Simulation summary

Q: What does PBEsol+DMFT give for Co2RuLa (space group C2/m, no. 12)?
A: The coefficient of the T-linear term in the electronic heat capacity is 16.724 mJ/(mol K²).

Task: estimate the PBEsol+DMFT result for Ru4ZrMg (space group F-43m, no. 216).
Answer: coefficient of the T-linear term in the electronic heat capacity 20.928 mJ/(mol K²)

Q: What does PBEsol+DMFT give for PtV3B4 (space group Pmmm, no. 47) ((001)-plane biaxial strain: +3%)?
A: The coefficient of the T-linear term in the electronic heat capacity is 19.864 mJ/(mol K²).

Q: What does PBEsol+DMFT give for a CuNiSc(1 0 0) slab (space group Cmcm, no. 63) (5.9 Å thick layer)?
A: The coefficient of the T-linear term in the electronic heat capacity is 4.212 mJ/(mol K²).

Task: estimate the PBEsol+DMFT result for Mo3ZrS5Te3 (space group P3m1, no. 156).
Answer: coefficient of the T-linear term in the electronic heat capacity 15.90 mJ/(mol K²)

Task: estimate the PBEsol+DMFT result for an Al3CoRu2(1 0 1) slab (space group P4/mmm, no. 123) (5.6 Å thick layer).
Answer: coefficient of the T-linear term in the electronic heat capacity 24.570 mJ/(mol K²)

Q: What does PBEsol+DMFT give for Cu12PtNi3 (space group Im-3m, no. 229)?
A: The coefficient of the T-linear term in the electronic heat capacity is 25.15 mJ/(mol K²).

Q: What does PBEsol+DMFT give for ε-TiO (+4.5% biaxial (0001) strain at constant perpendicular cell length)?
A: The coefficient of the T-linear term in the electronic heat capacity is 0.810 mJ/(mol K²).